Calculated properties

tetragonal Ho5Ni2Sb (I4/mcm, tetragonal) / r2SCAN / elastic tensor component C11: 98.6 GPa / elastic tensor component C12: 59.3 GPa / elastic tensor component C13: 58.7 GPa / elastic tensor component C33: 84.6 GPa / elastic tensor component C44: 38.4 GPa / elastic tensor component C66: 24.9 GPa
orthorhombic SrPbGeO4 (P212121, orthorhombic) / r2SCAN / elastic tensor component C44: 38.6 GPa / elastic tensor component C55: 44.0 GPa / elastic tensor component C66: 29.8 GPa
Zr3Si (P42/n) / r2SCAN / elastic tensor component C11: 196 GPa / elastic tensor component C12: 83.7 GPa / elastic tensor component C13: 70.7 GPa / elastic tensor component C33: 208 GPa / elastic tensor component C44: 51.9 GPa / elastic tensor component C66: 66.9 GPa
trigonal Tl2Zr(AsO4)2 (P-3, trigonal) / r2SCAN / elastic tensor component C15: -1.1 GPa
ZrTiN (C2/m) / r2SCAN / elastic tensor component C11: 255 GPa / elastic tensor component C12: 115 GPa / elastic tensor component C13: 122 GPa / elastic tensor component C22: 354 GPa / elastic tensor component C23: 41.7 GPa / elastic tensor component C33: 323 GPa
Co2CrV3(PO4)6 (P1) / r2SCAN+U / elastic tensor component C44: 63.1 GPa / elastic tensor component C55: 47.4 GPa / elastic tensor component C66: 59.7 GPa / elastic tensor component C14: 5.9 GPa / elastic tensor component C15: 5.8 GPa / elastic tensor component C16: -4.1 GPa
filled skutterudite ThRu4P12 / r2SCAN / elastic tensor component C11: 353 GPa / elastic tensor component C12: 91.1 GPa / elastic tensor component C44: 126 GPa
YAgIn (P-6m2) / r2SCAN / elastic tensor component C11: 144 GPa / elastic tensor component C12: 58.5 GPa / elastic tensor component C13: 46.2 GPa / elastic tensor component C33: 84.5 GPa / elastic tensor component C44: 36.0 GPa
tetragonal Cr3Mn (P4/mmm, tetragonal) / r2SCAN / elastic tensor component C11: 203 GPa / elastic tensor component C12: -1.1 GPa / elastic tensor component C13: 1.4 GPa / elastic tensor component C33: 147 GPa / elastic tensor component C44: 99.7 GPa / elastic tensor component C66: 100 GPa
C36 TiCr2 (P63/mmc) / r2SCAN / elastic tensor component C11: 327 GPa / elastic tensor component C12: 157 GPa / elastic tensor component C13: 155 GPa / elastic tensor component C33: 321 GPa / elastic tensor component C44: 66.2 GPa
orthorhombic La3Ag2N (Cmmm, orthorhombic) / r2SCAN / elastic tensor component C11: 132 GPa / elastic tensor component C12: 48.1 GPa / elastic tensor component C13: 42.0 GPa / elastic tensor component C22: 115 GPa / elastic tensor component C23: 53.4 GPa / elastic tensor component C33: 90.2 GPa
BaLa2WO7 (P21/c) / r2SCAN / elastic tensor component C46: -2.3 GPa
monoclinic NiMn2(PO4)3 (C2, monoclinic) / r2SCAN+U (remark: elastically unstable) / elastic tensor component C46: 43.8 GPa